Simulation summary

Compound  Space group  Case  Method  Remark  Result  lab value
Sn2CdPbSe4  P-1  -  optB88-vdW  doubtful: it includes the strain energy of another functional's geometry  ΔEf -0.56 eV/atom  -
alpha-Tl2Te2O5  -  -  r²SCAN+rVV10  -  Te 5p orbital occupancy per atom 1.9; Te 5p-band center vs. VBM (occupied states) -4.50 eV; O 2p orbital occupancy per atom 5.0; O 2p-band center vs. VBM (occupied states) -2.93 eV  -
ZnCd2O3  Imm2  -  r²SCAN+SOC  The undoped crystal's own electrons and holes change the coefficient by 10 μV/K or more up to 10¹⁸ per cm³ at 300 K, up to 10²⁰ at 600 K and up to 10²⁰ at 900 K, and the second set's often at heavier doping and lower temperature too. Those values, of which some even have their sign reversed, hang on the gap, and on giving electrons and holes the same relaxation time. r2SCAN usually makes a gap too narrow. HSE06 gives these bands a gap of 1.25 eV  undoped conductivity σ divided by scattering time τ at 300 K 0.035 ×10¹⁸ per Ω m s; undoped conductivity σ divided by scattering time τ at 600 K 0.65 ×10¹⁸ per Ω m s; undoped conductivity σ divided by scattering time τ at 900 K 2.0 ×10¹⁸ per Ω m s  -
Be2Zr  P6/mmm  -  r2SCAN meta-GGA  -  shear modulus 100 GPa; Young modulus 237 GPa; lateral contraction ratio ν 0.18; crystallographic density Dx 4.43 g/cm³; bulk modulus of elasticity 123 GPa; universal elastic anisotropy index 0.34  density = 4.429 g/cm³ (X-ray density)
Ga8Ag3Mg2  C2/m  -  r2SCAN meta-GGA  -  reflectivity at 450 nm 74 %; reflectivity at 550 nm 74 %; reflectivity at 633 nm 73 %; reflectivity at 650 nm 73 %  -
BaMg5As4  P-3m1  Cr on Mg's site, site 2d at 1/3 2/3 0.21, in the growth that favours it most  r²SCAN with HSE06 band edges  -  defect formation energy of the +2 charge state for EF at the valence band edge 0.20 eV; defect formation energy of the +1 charge state for EF at the valence band edge 0.40 eV; defect formation energy of the 0 charge state for EF at the valence band edge 0.86 eV; defect formation energy of the -1 charge state for EF at the valence band edge 1.71 eV  -
Li3MnNp3Se8  R-3m  -  r2SCAN meta-GGA  -  lithium electric field gradient (Vzz) 0.03 ×10²¹ V/m²; manganese electric field gradient (Vzz) 0.24 ×10²¹ V/m²; electric field gradient asymmetry η at the manganese nucleus 0.00; magnitude of CQ(Mn) 1.93 MHz; highest Mn NQR frequency 0.580 MHz  -
CuNa4PoO6  C2/c  -  r²SCAN+U  -  copper electric field gradient (Vzz) -10.7 ×10²¹ V/m²; electric field gradient asymmetry η at the copper nucleus 0.18; magnitude of CQ(Cu) 56.8 MHz; highest Cu NQR frequency 28.5 MHz; polonium electric field gradient (Vzz) 15.2 ×10²¹ V/m²; electric field gradient asymmetry η at the polonium nucleus 0.11  -
Pd4CaTe2  P42/mnm  -  r²SCAN, from the optical spectrum  -  free-carrier plasma frequency ωp 3.38 eV  -
Y4PoTe5  F222  start: r²SCAN  G0W0 from r²SCAN  -  lowest direct QP gap from one-shot GW starting from r2SCAN 1.52 eV; smallest vertical gap minus band gap by single-shot GW on r2SCAN orbitals 0.00 eV  -
P63/mmc Ti2AlC(0001) on I4/mcm CuAl2(110)  -  -  r²SCAN+rVV10  -  work of interfacial separation 3.67 J/m2; closest atomic contact across the interface 2.62 Å; contact potential difference 0.185 eV  -
CuBiSCl2  Cmcm  -  HSE06+SOC  -  Seebeck coefficient S of the undoped material at 600 K -456 μV K⁻¹; Seebeck coefficient S of the undoped material at 900 K -300 μV K⁻¹  -
Hf3CeO8  P1  -  r2SCAN meta-GGA  -  wavenumber shift per unit pressure of the highest-lying mode 3.8 cm-1/GPa; Grueneisen coefficient of the highest-lying vibrational mode 1.11; γ_min for phonon modes with ω ≥ 50 cm-1 0.89; bulk modulus (K) 208 GPa  -
witherite (BaCO3)  Pnma  (101) surface, outermost layer 2 O, subsurface BaC, from the bulk band edges  HSE06 hybrid DFT  -  conduction band minimum below the vacuum level -0.04 eV  -
GaAlNP  P1  +1.5% uniaxial strain along [100]  r2SCAN meta-GGA  -  total energy per atom referenced to zero strain 1.687 meV/atom; uniaxial stress (tension positive) 2.481 GPa  -
Cu2Na3KAs2  Pm  -  r2SCAN meta-GGA  -  ΔEf -0.44 eV/atom  -
CuPd7  Fm-3m  -  PET-OMat-S (machine-learned potential)  -  V/N 14.9 A^3/atom  -
ordered Hf0.5Ti0.5Ni  R-3m  -  r2SCAN meta-GGA  -  N(EF) 0.52 per eV per atom  -
ZnLiKTe2  C2/m  (100) surface, 12.0 Å film  DFT (PBEsol)  -  conduction band minimum below the vacuum level 2.68 eV  -
Ba3LaAg4  P4/mmm  (110) surface, 5.6 Å film  HSE06 hybrid DFT  doubtful: it includes the strain energy of another functional's geometry  E_surf 0.43 J/m2  -
RuCu3Al8  C222  +3.6% biaxial strain in the (010) plane, other dimensions held  r2SCAN meta-GGA  doubtful  total energy per atom referenced to zero strain 27.21 meV/atom  -
SnAu2BaS4  C2221  In_Sn, 1 in 4  r2SCAN meta-GGA  -  lattice constant a 6.753 Å; lattice parameter b 11.07 Å; c lattice constant 11.01 Å; average nearest-neighbor distance at the 4-coordinate dopant site 2.491 Å; change in cell volume per atom -1.527 %  -
Rh2MnMg  P4/mmm  -  r2SCAN meta-GGA  -  C11 215 GPa; C12 120 GPa; C13 112 GPa; C33 212 GPa; C44 99.2 GPa; C66 100 GPa  -
AlGaZn2Ca  I-4m2  Mg_Zn, 1 in 10  MACE-MPA-0 (machine-learned potential)  -  substitutional energy 0.70 eV  -
ferroelectric NbLiO3  R3c  -  r2SCAN meta-GGA  -  nearest-neighbour bond length d(Nb–O) 1.88 Å; nearest-neighbour bond length d(Li–O) 2.05 Å  -
Be2Ag2KF7  R32  -  HSE06 hybrid DFT  -  calculated band gap Eg 4.31 eV  -
Zn3Pd12Mo  P4/mmm  -  r2SCAN meta-GGA  -  real relative permittivity (n² − k²) at 633 nm -11; imaginary dielectric function ε2(633 nm) 21  -
Zn4Se3S  R3m  electrons  HSE06+SOC  -  Seebeck coefficient (1e+18 cm⁻³ doping, 300 K) -256 μV K⁻¹; Seebeck coefficient (1e+19 cm⁻³ doping, 300 K) -95 μV K⁻¹; Seebeck coefficient (1e+20 cm⁻³ doping, 300 K) -25 μV K⁻¹  -
Fr2TeCl6  Fm-3m  +2.4% biaxial strain in the (110) plane  CAM-B3LYP  -  calculated band gap Eg 6.21 eV  -
SrAlGe  P-6m2  -  r2SCAN meta-GGA  -  absorptive part of the interband relative permittivity at 3 eV 9.8; absorptive part of the interband relative permittivity at 5 eV 6.2  -
AgAl3As2Se2  P-4m2  -  r2SCAN meta-GGA  -  shear modulus 27.2 GPa; Young modulus 71.8 GPa; lateral contraction ratio ν 0.32; crystallographic density Dx 4.33 g/cm³; bulk modulus of elasticity 66.2 GPa; universal elastic anisotropy index 0.45  -
MgCdZn3S5  R3m  -2% uniaxial strain along [1-100]  DFT (PBEsol)  -  lowest optical-branch frequency at the BZ center (negative for an imaginary mode) 34.45 1/cm; orientationally averaged electronic relative permittivity εr,∞ 5.726; n_avg (long-wavelength limit, mean over directions) 2.393  -